TlRbBr₂ (space group #123) / r²SCAN+rVV10 / net magnetic moment μ 0.00 Bohr magnetons per atom
SnNiLi₂O₄ (space group #10) / r²SCAN+U / mass density 5.43 g/cc / decomposition energy ΔEd (compound minus competing phases) 20 meV per atom
zinc-blende aluminum phosphide / LDA (remark: without LO-TO splitting) / maximum zone-center phonon frequency (no LO-TO splitting) 439 cm-1 [experimental value: zone-centre TO phonon 54.5 meV (zincblende)]
FeCo (space group #25), -1% biaxial strain in the (001) plane / PBEsol / average DOS within approximately ±0.2 eV of the Fermi level 0.922 states/eV per atom / spin polarization P close to the Fermi level -60.74 % / largest local magnetic moment (spin contribution) 2.577 Bohr magnetons / E(ε) − E(0) 3.056 meV per atom / average in-plane stress (tensile positive) -4.426 GPa [experimental value: unstrained Fe0.5Co0.5 (B2, Pm-3m): ordered moment 3 μB (for Fe, ordered alloy, approximate value, polarised neutron diffraction)]